DFT results

r²SCAN gives Ru2TiSi [Fm-3m] a total spin moment of 0.00 μB per formula unit. r2SCANh predicts that CaZnOS [P63mc] has a total spin moment of 0.00 μB per formula unit. r²SCAN gives YTi2O5 [Pmmn] a total spin moment of 0.00 μB per formula unit. GGA-PBEsol predicts that L21 TiFe2Al has a total spin moment of 0.92 μB per formula unit. r2SCAN+rVV10 gives AgBr2 [C2/m] a total spin moment of 0.00 μB per formula unit. r2SCAN0 predicts that PtSi23O48 [Cmmm] has a total spin moment of 0.00 μB per formula unit. r²SCAN gives RuP2S2 [Cmce] a total spin moment of 0.00 μB per formula unit. BLYP predicts that MoInO4 [P21/c] has a total spin moment of 0.56 μB per formula unit. r²SCAN predicts that Mn3VTaO9 [P21] (remark: another spin order may be lower) has a total spin moment of 13.01 μB per formula unit. r2SCAN+rVV10 gives EuCuSn [P63/mmc] a total spin moment of 0.00 μB per formula unit. r2SCAN+rVV10 gives SrMo2O5(SeO3)2 [P-1] a total spin moment of 0.00 μB per formula unit. r2SCAN+U predicts that Sc2GaTiO5 [C2/m] has a total spin moment of 0.00 μB per formula unit. HSE06+D3 gives PdSiO3 [Pmma] a total spin moment of 0.00 μB per formula unit. vdW-DF-cx gives Cs2RbCuF6 [Fm-3m] (remark: other calculations of this phase find no net moment) a total spin moment of 2.0 μB per formula unit. GGA-PBEsol gives MnCoAs [P4/nmm] (remark: other calculations of this phase find no net moment) a total spin moment of 3.11 μB per formula unit. r²SCAN gives EuPtCd [Pnma] a total spin moment of 7.0 μB per formula unit.